Calculated properties

Within r²SCAN+rVV10, AgInTe$_{2}$ (silver indium telluride) (I-42d, #122) is found to have an average vibrational frequency of the silver atoms of 79 cm^-1, an average vibrational frequency of the indium atoms of 115 cm^-1 and an average vibrational frequency of the tellurium atoms of 108 cm^-1.
Within r2SCAN meta-GGA, CuAl2O4 (Cm) is found to have an average vibrational frequency of the copper atoms of 194 cm^-1, an average vibrational frequency of the aluminum atoms of 418 cm^-1 and an average vibrational frequency of the oxygen atoms of 493 cm^-1.
Within r2SCAN meta-GGA, Ba2CuScO4 (P4/mmm) is found to have an average vibrational frequency of the barium atoms of 101 cm^-1, an average vibrational frequency of the copper atoms of 181 cm^-1, an average vibrational frequency of the scandium atoms of 291 cm^-1 and an average vibrational frequency of the oxygen atoms of 358 cm^-1.
Rb$_{2}$In$_{2}$As$_{2}$O (C2/m, #12) was studied in r²SCAN+rVV10, where its average vibrational frequency of the rubidium atoms equals 77 cm^-1, its average vibrational frequency of the indium atoms equals 133 cm^-1, its average vibrational frequency of the arsenic atoms equals 144 cm^-1 and its average vibrational frequency of the oxygen atoms equals 292 cm^-1.